According to r2SCAN, amorphous Hf75Si25 oxynitride with 45% N (remark: a learned potential made the glass) has a static dielectric constant of 20.013.
At the r2SCAN level, indium telluride (In₅Te) in No. 8 shows an interband ε_2 at 3 eV of 9.8 and an interband ε_2 at 5 eV of 3.1.
According to HSE06+SOC, holes in SiO2 in P21/c has a Seebeck coefficient at 600 K and a carrier concentration of 1e+18 cm⁻³ of 760 μV K⁻¹, a Seebeck coefficient at 600 K and a carrier concentration of 1e+19 cm⁻³ of 562 μV K⁻¹, a Seebeck coefficient at 600 K and a carrier concentration of 1e+20 cm⁻³ of 366 μV K⁻¹ and a Seebeck coefficient at 600 K and a carrier concentration of 1e+21 cm⁻³ of 185 μV K⁻¹.
At the r2SCAN level, barium copper tantalum oxide (Ba₂CuTaO₆) in No. 225 shows a bulk modulus B_0 of 152 GPa.